Computed values

triclinic C6H9Cl3N2O5Sn (P-1) | r2SCAN+rVV10 | electron effective mass for density of states calculations 2.6 m0 | electron effective density of states (Nc) at 300 K 1e+20 cm^-3 | CB1–CB2 separation 0.04 eV | DOS effective mass m*_DOS (holes) 16 m0 | 300 K effective density of valence-band states N_V 1.6e+21 cm^-3 | energy spacing of the two uppermost valence bands 0.27 eV
hexagonal RaSi4O9 (P-6c2) | r²SCAN | electron effective mass for density of states calculations 0.50 m0 | electron effective density of states (Nc) at 300 K 8.8e+18 cm^-3 | CB1–CB2 separation 1.16 eV | m_h 2.6 m0 | DOS effective mass m*_DOS (holes) 7.0 m0 | 300 K effective density of valence-band states N_V 4.6e+20 cm^-3
carbon tetrachloride-III | r2SCAN+rVV10 | electron effective mass for density of states calculations 12 m0 | electron effective density of states (Nc) at 300 K 9.8e+20 cm^-3 | CB1–CB2 separation 0.00 eV | m_h 4.4 m0 | DOS effective mass m*_DOS (holes) 4.2 m0 | 300 K effective density of valence-band states N_V 2.1e+20 cm^-3
monoclinic V3AgO8 (P21/m) | r²SCAN | electron effective mass for density of states calculations 5.3 m0 | electron effective density of states (Nc) at 300 K 3.1e+20 cm^-3 | CB1–CB2 separation 0.01 eV | m_h 7.0 m0 | DOS effective mass m*_DOS (holes) 12 m0 | 300 K effective density of valence-band states N_V 1e+21 cm^-3
rhombohedral Pt2RbTe3 (R-3m) | r2SCAN+rVV10 | electron effective mass for density of states calculations 0.60 m0 | electron effective density of states (Nc) at 300 K 1.2e+19 cm^-3 | CB1–CB2 separation 0.26 eV | m_h 0.65 m0 | DOS effective mass m*_DOS (holes) 2.7 m0 | 300 K effective density of valence-band states N_V 1.1e+20 cm^-3
monoclinic Ba6TeSe3S2 (C2/m) | r2SCAN+rVV10 | electron effective mass for density of states calculations 0.93 m0 | electron effective density of states (Nc) at 300 K 2.3e+19 cm^-3 | CB1–CB2 separation 0.50 eV | m_h 0.74 m0 | DOS effective mass m*_DOS (holes) 1.0 m0 | 300 K effective density of valence-band states N_V 2.6e+19 cm^-3
cubic NbLi3S4 (I-43m) | r²SCAN | electron effective mass for density of states calculations 2.6 m0 | electron effective density of states (Nc) at 300 K 1.1e+20 cm^-3 | CB1–CB2 separation 0.00 eV | m_h 2.3 m0 | DOS effective mass m*_DOS (holes) 6.8 m0 | 300 K effective density of valence-band states N_V 4.4e+20 cm^-3
RbTaWO6 (Ima2) | r²SCAN | electron effective mass for density of states calculations 2.0 m0 | electron effective density of states (Nc) at 300 K 6.8e+19 cm^-3 | CB1–CB2 separation 0.08 eV | m_h 2.7 m0 | DOS effective mass m*_DOS (holes) 6.6 m0 | 300 K effective density of valence-band states N_V 4.3e+20 cm^-3
monoclinic C10H14ClN3O2 (Cc) | r2SCAN+rVV10 | electron effective mass for density of states calculations 7.1 m0 | electron effective density of states (Nc) at 300 K 4.8e+20 cm^-3 | CB1–CB2 separation 0.17 eV | m_h 3.9 m0 | DOS effective mass m*_DOS (holes) 6.9 m0 | 300 K effective density of valence-band states N_V 4.5e+20 cm^-3
orthorhombic ordered Cs1.5Na0.5Re3C3N3Se4 (Pmn21) | r²SCAN | electron effective mass for density of states calculations 3.6 m0 | electron effective density of states (Nc) at 300 K 1.7e+20 cm^-3 | CB1–CB2 separation 0.00 eV | m_h 12 m0 | DOS effective mass m*_DOS (holes) 9.2 m0 | 300 K effective density of valence-band states N_V 7e+20 cm^-3
monoclinic ordered Cs0.5Rb0.5ClO3 (C2/c) | r²SCAN | electron effective mass for density of states calculations 9.7 m0 | electron effective density of states (Nc) at 300 K 7.6e+20 cm^-3 | CB1–CB2 separation 0.00 eV | m_h 13 m0 | DOS effective mass m*_DOS (holes) 11 m0 | 300 K effective density of valence-band states N_V 9.8e+20 cm^-3
trigonal samarium oxysulfide (P-3m1) | r²SCAN | electron effective mass for density of states calculations 1.0 m0 | electron effective density of states (Nc) at 300 K 2.6e+19 cm^-3 | CB1–CB2 separation 2.12 eV | m_h 1.2 m0 | DOS effective mass m*_DOS (holes) 2.8 m0 | 300 K effective density of valence-band states N_V 1.1e+20 cm^-3
monoclinic AlNa5S4 (P21/m) | r²SCAN | electron effective mass for density of states calculations 0.32 m0 | electron effective density of states (Nc) at 300 K 4.6e+18 cm^-3 | CB1–CB2 separation 1.23 eV | m_h 4.5 m0 | DOS effective mass m*_DOS (holes) 5.8 m0 | 300 K effective density of valence-band states N_V 3.5e+20 cm^-3
Na3CeY2Se6 (C2/m) | r2SCAN+rVV10 | electron effective mass for density of states calculations 1.1 m0 | electron effective density of states (Nc) at 300 K 2.9e+19 cm^-3 | energy of the next same-spin conduction band above the lowest conduction band 0.09 eV | exchange splitting between the conduction band minima of the two spin channels 0.07 eV | DOS effective mass m*_DOS (holes) 22 m0 | 300 K effective density of valence-band states N_V 2.6e+21 cm^-3
Bi2O(PO4) (C2/c) | r²SCAN | electron effective mass for density of states calculations 2.6 m0 | electron effective density of states (Nc) at 300 K 1e+20 cm^-3 | CB1–CB2 separation 0.15 eV | m_h 1.5 m0 | DOS effective mass m*_DOS (holes) 3.2 m0 | 300 K effective density of valence-band states N_V 1.4e+20 cm^-3
triclinic C6H16FeN2O6P2 (P-1) | r2SCAN+rVV10 | electron effective mass for density of states calculations 20 m0 | electron effective density of states (Nc) at 300 K 2.3e+21 cm^-3 | CB1–CB2 separation 0.01 eV | m_h 26 m0 | DOS effective mass m*_DOS (holes) 14 m0 | 300 K effective density of valence-band states N_V 1.3e+21 cm^-3